| Crystal | Space group | Theory | Result |
|---|---|---|---|
| GaCdCuS3 | No. 8 | r2SCAN | conventional cell volume 247.9 Å³; number of formula units Z 2; volume per atom 20.66 Å³ |
| Ni3Al7 | Im-3m | LDA | conventional cell volume (Z = 4) 561.5 Å³ |
| Zr2Si3CGe4 | No. 160 | PBE | conventional cell volume (hexagonal axes, 30 atoms) 550.5 Å³; volume per atom 18.35 Å³ |
| Cu4Ge | I4/m | r2SCAN | conventional cell volume (10 atoms) 121.6 Å³ |
| Sn2AgZnSr | No. 119 | PET-OMat-S (machine-learned potential) | conventional cell volume 258.5 Å³; number of formula units Z 2 |
| BeCdZn4S2TeSe3 | P1 | MACE-MPA-0+D3(BJ) (machine-learned potential) | conventional cell volume 267.1 Å³; number of formula units Z 1; volume per atom 22.26 Å³ |
| MgAsSe2Br | C2/m | PET-OMat-S (machine-learned potential) | conventional cell volume (20 atoms) 528.0 Å³; volume per atom 26.40 Å³ |
| LaAgZnAs2 | P3m1 | r2SCAN+rVV10 | conventional cell volume (Z = 1) 112.5 Å³ |
| tau-Ni21Hf2B6 | - | PBEsol | conventional cell volume (Z = 4) 1143 Å³ |
| GaMnFe2 | No. 123 | r2SCAN | conventional cell volume (Z = 1) 50.44 Å³ |
| Al9MnSr | No. 194 | r2SCAN | conventional cell volume (22 atoms) 400.8 Å³ |
| Ga7Ni4Y3 | No. 71 | r2SCAN | conventional cell volume 468.2 Å³; number of atoms in the cell 28 |
| Heusler MnFe2Si | - | revTPSS | conventional cell volume (Z = 4) 168.8 Å³ |
| AlMoTi2 | No. 123 | HSE06 | conventional cell volume 63.73 Å³; number of atoms in the cell 4 |
| TiZrO4 | P4/nbm | PBE | conventional cell volume 129.2 Å³; number of atoms in the cell 12; volume per atom 10.77 Å³ |
| Nb2W | No. 2 | PBEsol | conventional cell volume 100.6 Å³; number of atoms in the cell 6; volume per atom 16.76 Å³ |